Computed values

- SbAs9Cl26 [P1]: G₀W₀@r²SCAN computed excess of the least direct gap over the band gap by G0W0, before the exciton 0.00 eV